DFT results

Calculations on vanadium tetrafluoride (space group C2/c) with r2SCAN+U+rVV10 yield an electron band mass of 14.00 mₑ.
Calculations on CmSCl (space group P2_1/c) with r2SCAN+rVV10 yield an electron band mass of 6.80 mₑ.
With DFT (r2SCAN), we obtain for AgCd2GaSe4 (space group I-42m) an electron band mass of 0.09 mₑ.
With r2SCAN+U, we obtain for NiO7P2 (space group P2_1) an electron band mass of 0.99 mₑ.
With r2SCAN+U, we obtain for Li4Fe2WTeO12 (space group P1) an electron band mass of 2.40 mₑ.
With HSE06 with spin-orbit coupling where it matters, we obtain for Cs2PSe5 (space group P-1) an electron band mass of 1.17 mₑ.
With DFT (r2SCAN), we obtain for H8IrLaLi2 (space group P-3) an electron band mass of 0.70 mₑ.
With HLE17, we obtain for ZrSn3S7Se (space group Pm) an electron band mass of 0.64 mₑ.